Computed values

V₄CuGaC₂ [P-6m2]
functional: r2SCAN meta-GGA
V_zz at the Cu nucleus: -4.17 ×10²¹ V/m²
(V_xx − V_yy)/V_zz at the Cu site: 0.00
size of the Cu NMR quadrupolar coupling C_Q: 22.2 MHz
highest-frequency Cu NQR line: 11.1 MHz
V_zz at the Ga nucleus: -13.0 ×10²¹ V/m²
(V_xx − V_yy)/V_zz at the Ga site: 0.00

Ag₃In₂(AsO₄)₃ [C2/c]
functional: r2SCAN meta-GGA
V_zz at the In nucleus: -6.94 ×10²¹ V/m²
(V_xx − V_yy)/V_zz at the In site: 0.62
size of the In NMR quadrupolar coupling C_Q: 130 MHz
highest-frequency In NQR line: 20.9 MHz

Pt₂PoSe₃ [C2/m]
functional: r2SCAN+rVV10
V_zz at the Po nucleus: -11.1 ×10²¹ V/m²
(V_xx − V_yy)/V_zz at the Po site: 0.67

NaAg₂F₃ [Pmmn]
functional: r2SCAN meta-GGA
V_zz at the Na nucleus: 0.49 ×10²¹ V/m²
(V_xx − V_yy)/V_zz at the Na site: 0.09
size of the Na NMR quadrupolar coupling C_Q: 1.23 MHz
highest-frequency Na NQR line: 0.615 MHz
V_zz at the Ag nucleus: 4.18 ×10²¹ V/m²
(V_xx − V_yy)/V_zz at the Ag site: 0.96

Ti₂VZnC [P4/mmm]
functional: r2SCAN meta-GGA
V_zz at the C nucleus: -0.55 ×10²¹ V/m²
(V_xx − V_yy)/V_zz at the C site: 0.04

V₃MnAl₂ [P4mm]
functional: r2SCAN meta-GGA
V_zz at the Mn nucleus: -1.23 ×10²¹ V/m²
(V_xx − V_yy)/V_zz at the Mn site: 0.00
size of the Mn NMR quadrupolar coupling C_Q: 9.83 MHz
highest-frequency Mn NQR line: 2.95 MHz

HgAl₂GeI₈ [C2/m]
functional: r2SCAN+rVV10
V_zz at the Al nucleus: -1.40 ×10²¹ V/m²
(V_xx − V_yy)/V_zz at the Al site: 0.34
size of the Al NMR quadrupolar coupling C_Q: 4.97 MHz
highest-frequency Al NQR line: 1.46 MHz
V_zz at the Ge nucleus: -0.28 ×10²¹ V/m²

LaMg₂In [P4/mmm]
functional: r2SCAN meta-GGA
V_zz at the La nucleus: 6.76 ×10²¹ V/m²
(V_xx − V_yy)/V_zz at the La site: 0.00
size of the La NMR quadrupolar coupling C_Q: 33.6 MHz
highest-frequency La NQR line: 7.21 MHz
V_zz at the Mg nucleus: 0.66 ×10²¹ V/m²
(V_xx − V_yy)/V_zz at the Mg site: 0.09

Sr2NI [R-3m]
functional: r2SCAN+rVV10
V_zz at the Sr nucleus: 3.53 ×10²¹ V/m²
(V_xx − V_yy)/V_zz at the Sr site: 0.00
size of the Sr NMR quadrupolar coupling C_Q: 26.0 MHz
highest-frequency Sr NQR line: 4.34 MHz
V_zz at the N nucleus: 1.04 ×10²¹ V/m²
(V_xx − V_yy)/V_zz at the N site: 0.00

Ba₂PAt [R-3m]
functional: r2SCAN+rVV10
V_zz at the At nucleus: 6.66 ×10²¹ V/m²
(V_xx − V_yy)/V_zz at the At site: 0.00

K₂LiBe₂F₇ [P-42₁m]
functional: r2SCAN meta-GGA
V_zz at the K nucleus: 1.19 ×10²¹ V/m²
(V_xx − V_yy)/V_zz at the K site: 0.38
size of the K NMR quadrupolar coupling C_Q: 1.73 MHz
highest-frequency K NQR line: 0.885 MHz
V_zz at the Li nucleus: 0.15 ×10²¹ V/m²
(V_xx − V_yy)/V_zz at the Li site: 0.00

Y4SiSb2 [I-42d]
functional: r2SCAN+rVV10
V_zz at the Si nucleus: 2.83 ×10²¹ V/m²
(V_xx − V_yy)/V_zz at the Si site: 0.00

SrAg2Te2 [C2/c]
functional: r2SCAN+rVV10
V_zz at the Ag nucleus: 11.5 ×10²¹ V/m²
(V_xx − V_yy)/V_zz at the Ag site: 0.58
V_zz at the Sr nucleus: -0.87 ×10²¹ V/m²
(V_xx − V_yy)/V_zz at the Sr site: 0.19
size of the Sr NMR quadrupolar coupling C_Q: 6.41 MHz
highest-frequency Sr NQR line: 1.06 MHz

La₆Si₂Te₃Se [C2/m]
functional: r2SCAN+rVV10
V_zz at the Si nucleus: 0.29 ×10²¹ V/m²
(V_xx − V_yy)/V_zz at the Si site: 0.52
V_zz at the Se nucleus: -1.43 ×10²¹ V/m²
(V_xx − V_yy)/V_zz at the Se site: 0.06

LaTiF7 [P21/c]
functional: r2SCAN meta-GGA
V_zz at the La nucleus: -9.51 ×10²¹ V/m²
(V_xx − V_yy)/V_zz at the La site: 0.74
size of the La NMR quadrupolar coupling C_Q: 47.4 MHz
highest-frequency La NQR line: 9.57 MHz
V_zz at the Ti nucleus: -0.46 ×10²¹ V/m²
(V_xx − V_yy)/V_zz at the Ti site: 0.53

V₂AuAl [I4/mmm]
functional: r2SCAN meta-GGA
V_zz at the V nucleus: -0.98 ×10²¹ V/m²
(V_xx − V_yy)/V_zz at the V site: 0.00
size of the V NMR quadrupolar coupling C_Q: 1.23 MHz
highest-frequency V NQR line: 0.264 MHz
V_zz at the Al nucleus: -1.99 ×10²¹ V/m²
(V_xx − V_yy)/V_zz at the Al site: 0.00

NiCu₃Zn₄ [P4/mmm]
functional: r2SCAN meta-GGA
V_zz at the Ni nucleus: 1.76 ×10²¹ V/m²
(V_xx − V_yy)/V_zz at the Ni site: 0.00
size of the Ni NMR quadrupolar coupling C_Q: 6.88 MHz
highest-frequency Ni NQR line: 3.44 MHz

MgMn5Cr(PO4)6 [P1]
functional: r2SCAN+U
V_zz at the Mg nucleus: 2.40 ×10²¹ V/m²
(V_xx − V_yy)/V_zz at the Mg site: 0.64
size of the Mg NMR quadrupolar coupling C_Q: 11.6 MHz
highest-frequency Mg NQR line: 3.25 MHz
V_zz at the Cr nucleus: 2.16 ×10²¹ V/m²
(V_xx − V_yy)/V_zz at the Cr site: 0.87

ScRh4CuIn2 [P4/mmm]
functional: r2SCAN meta-GGA
V_zz at the Sc nucleus: -0.16 ×10²¹ V/m²
(V_xx − V_yy)/V_zz at the Sc site: 0.00
size of the Sc NMR quadrupolar coupling C_Q: 0.845 MHz
highest-frequency Sc NQR line: 0.181 MHz
V_zz at the Rh nucleus: -2.19 ×10²¹ V/m²
(V_xx − V_yy)/V_zz at the Rh site: 0.42

Ba₅P₂OS [Cmc2₁]
functional: r2SCAN+rVV10
V_zz at the O nucleus: 1.99 ×10²¹ V/m²
(V_xx − V_yy)/V_zz at the O site: 0.41
size of the O NMR quadrupolar coupling C_Q: 1.23 MHz
highest-frequency O NQR line: 0.358 MHz
V_zz at the S nucleus: -0.60 ×10²¹ V/m²
(V_xx − V_yy)/V_zz at the S site: 0.42

ZrCu₈In₃ [P3m1]
functional: r2SCAN meta-GGA
V_zz at the Zr nucleus: -4.43 ×10²¹ V/m²
(V_xx − V_yy)/V_zz at the Zr site: 0.00
size of the Zr NMR quadrupolar coupling C_Q: 18.9 MHz
highest-frequency Zr NQR line: 5.66 MHz

La₂Zn₂I [R-3m]
functional: r2SCAN+rVV10
V_zz at the La nucleus: 0.16 ×10²¹ V/m²
(V_xx − V_yy)/V_zz at the La site: 0.00
size of the La NMR quadrupolar coupling C_Q: 0.801 MHz
highest-frequency La NQR line: 0.172 MHz
V_zz at the Zn nucleus: 6.43 ×10²¹ V/m²
(V_xx − V_yy)/V_zz at the Zn site: 0.00

FeNi₆Al₃ [P2₁/m]
functional: r2SCAN meta-GGA
V_zz at the Fe nucleus: -1.10 ×10²¹ V/m²
(V_xx − V_yy)/V_zz at the Fe site: 0.02

SrMg₁₁Cu [C2/m]
functional: r2SCAN meta-GGA
V_zz at the Sr nucleus: 1.02 ×10²¹ V/m²
(V_xx − V_yy)/V_zz at the Sr site: 0.13
size of the Sr NMR quadrupolar coupling C_Q: 7.55 MHz
highest-frequency Sr NQR line: 1.26 MHz
V_zz at the Cu nucleus: -0.79 ×10²¹ V/m²
(V_xx − V_yy)/V_zz at the Cu site: 0.42

Sc₃HfAs₄ [Cmmm]
functional: r2SCAN meta-GGA
V_zz at the Hf nucleus: 2.19 ×10²¹ V/m²
(V_xx − V_yy)/V_zz at the Hf site: 0.68
size of the Hf NMR quadrupolar coupling C_Q: 178 MHz
highest-frequency Hf NQR line: 36.4 MHz

Rh₂Zn₂Ge [P4/mbm]
functional: r2SCAN meta-GGA
V_zz at the Ge nucleus: 21.4 ×10²¹ V/m²
(V_xx − V_yy)/V_zz at the Ge site: 0.00
size of the Ge NMR quadrupolar coupling C_Q: 101 MHz
highest-frequency Ge NQR line: 16.9 MHz

Rh₂FeGa [P4/mmm]
functional: r2SCAN meta-GGA
V_zz at the Rh nucleus: 1.13 ×10²¹ V/m²
(V_xx − V_yy)/V_zz at the Rh site: 0.91
V_zz at the Fe nucleus: 1.54 ×10²¹ V/m²
(V_xx − V_yy)/V_zz at the Fe site: 0.00
V_zz at the Ga nucleus: 2.15 ×10²¹ V/m²
(V_xx − V_yy)/V_zz at the Ga site: 0.00

Sr₂Rh [Pnma]
functional: r2SCAN meta-GGA
V_zz at the Rh nucleus: -2.33 ×10²¹ V/m²
(V_xx − V_yy)/V_zz at the Rh site: 0.79

Li₂LaSbSe₄ [Imma]
functional: r2SCAN+rVV10
V_zz at the La nucleus: 1.36 ×10²¹ V/m²
(V_xx − V_yy)/V_zz at the La site: 0.57
size of the La NMR quadrupolar coupling C_Q: 6.75 MHz
highest-frequency La NQR line: 1.40 MHz
V_zz at the Sb nucleus: -1.24 ×10²¹ V/m²
(V_xx − V_yy)/V_zz at the Sb site: 0.37

Cs₄AuHCl₂ [P2/m]
functional: r2SCAN+rVV10
V_zz at the H nucleus: -0.007 ×10²¹ V/m²
(V_xx − V_yy)/V_zz at the H site: 0.25
size of the H NMR quadrupolar coupling C_Q: 0.0005 MHz
highest-frequency H NQR line: 0.0004 MHz

Na(C2H5O2N)(NO3) [Cc]
functional: r2SCAN meta-GGA
V_zz at the Na nucleus: -0.72 ×10²¹ V/m²
(V_xx − V_yy)/V_zz at the Na site: 0.98
size of the Na NMR quadrupolar coupling C_Q: 1.80 MHz
highest-frequency Na NQR line: 1.03 MHz

Y₃Au₄Si₂ [C2/m]
functional: r2SCAN meta-GGA
V_zz at the Si nucleus: 0.40 ×10²¹ V/m²
(V_xx − V_yy)/V_zz at the Si site: 0.55